First-principles data

When strontium copper germanide (Sr2CuGe2) in C2/m is calculated with DFT (r2SCAN), the EFG tensor eigenvalue Vzz for Cu is 7.74 ×10²¹ V/m², the Cu-site field-gradient asymmetry parameter is 0.22, the Cu NQCC (absolute value) is 41.2 MHz and the highest pure quadrupole resonance frequency of copper is 20.8 MHz.